| Crystal | Space group | Functional | Result |
|---|---|---|---|
| orthorhombic Na2CrO4 | Cmcm | PBE | volume of the unit cell 401.8 Å³; number of formula units Z 4 |
| cubic tin oxide (SnO) | Fm-3m, #225 | MACE-MPA-0 (machine-learned potential) | volume of the unit cell (Z = 4) 139.7 Å³ |
| Pb6SSe4Te | P-6m2 | PBE | volume of the unit cell 448.0 Å³; number of atoms in the cell 12; volume per atom 37.33 Å³ |
| beta-PbO2 | P42/mnm | r2SCAN | volume of the unit cell (6 atoms) 84.60 Å³ |